| Compound | Symmetry | Case | Functional | Result |
|---|---|---|---|---|
| OsAl2 | I4/mmm | +1% biaxial strain in the (110) plane | SevenNet-l3i5 (machine-learned potential) | elastic strain energy 2.511 meV/atom; mean biaxial stress (tension positive) 2.792 GPa |
| InP | - | uniaxial strain ε = -0.5% along [111] | PET-MAD-S 1.6 (machine-learned potential) | elastic strain energy 0.179 meV/atom; uniaxial normal stress (compression negative) -0.479 GPa |
| rock-salt SrS | Fm-3m | uniaxial strain ε = +2.4% along [111] | PET-OMAD-S (machine-learned potential) | elastic strain energy 2.954 meV/atom; uniaxial normal stress (compression negative) 1.539 GPa |
| MgZn2O3 | P63mc | +3% biaxial strain in the (10-10) plane | rigid-ion Morse (force field) | elastic strain energy 9.578 meV/atom; mean biaxial stress (tension positive) 4.451 GPa |